Crystal & Symmetry & Functional & Total spin moment [μB/formula unit] \\
\hline
NH4Fe(HCO2)Cl2 & C2/c & r2SCAN+U+rVV10 & 4.00 \\